Calculated properties

Task: estimate the PET-OMat-S (machine-learned potential) result for Na2BrI [P4/mmm, No. 123].
Answer: unit cell volume 126.0 Å³ and number of formula units Z 1

Q: What does r2SCAN give for Nb5Mo4Al [P4/mmm]?
A: The unit cell volume is 167.4 Å³ and the number of formula units Z is 1.

Q: What does MACE-MPA-0+D3(BJ) (machine-learned potential) give for TiSiO4 [Cmmm, No. 65]?
A: The unit cell volume (12 atoms) is 109.2 Å³.

Task: estimate the PBE+D3 result for LaRh [Cmcm, No. 63].
Answer: unit cell volume (8 atoms) 182.6 Å³ and volume per atom 22.83 Å³